First-principles data

compound; space group; case; theory; longest distance from Cu to its first shell of neighbours [Å]; mean transverse strain [%]
CuSn4; Ccce; -1% uniaxial strain along [010]; PBEsol; 2.770; 0.264